{"compound": "NaInSe2", "space_group": "R-3m", "method": "PBE", "volume of the conventional unit cell (hexagonal axes, Z = 3) [Å³]": 299.2, "volume per atom [Å³]": 24.93}
{"compound": "Ti3Co2Cu3", "space_group": "P-62m", "method": "r2SCAN", "cell volume [Å³]": 105.9, "number of formula units Z": 1}
{"compound": "BiVSe4", "space_group": "P-6m2", "method": "PBE+D3(BJ)", "volume of the unit cell (Z = 1) [Å³]": 137.9}
{"compound": "Sr4SO3", "space_group": "Pm-3m", "method": "PBEsol", "cell volume [Å³]": 158.7, "number of atoms in the cell": 8, "volume per atom [Å³]": 19.84}
{"compound": "C15 NaPt2", "space_group": "Fd-3m", "method": "r2SCAN", "unit cell volume (Z = 8) [Å³]": 422.9}
{"compound": "Au7Cu", "space_group": "Fmmm", "method": "HSE12s", "cell volume V [Å³]": 544.9, "number of atoms in the cell": 32}
{"compound": "LiBiNiF6", "space_group": "P42nm", "method": "r²SCAN+U", "unit cell volume [Å³]": 236.3, "number of formula units Z": 2}
{"compound": "Zr2TiCo2Si3", "space_group": "Cmc21", "method": "PET-MAD-S 1.6 (machine-learned potential)", "volume of the unit cell (32 atoms) [Å³]": 474.9}
{"compound": "thortveitite-type scandium disilicate", "method": "PET-OMAD-S (machine-learned potential)", "volume of the conventional unit cell (22 atoms) [Å³]": 252.5}
{"compound": "SrY2F8", "space_group": "C2", "method": "LDA", "unit cell volume (Z = 2) [Å³]": 269.2}
{"compound": "ZrTiS4", "space_group": "R-3m", "method": "MACE-MPA-0 (machine-learned potential)", "unit cell volume (hexagonal axes) [Å³]": 312.0, "number of formula units Z": 3}
{"compound": "YNiGe3", "space_group": "Cmmm", "method": "optB86b-vdW", "conventional cell volume (Z = 4) [Å³]": 357.8}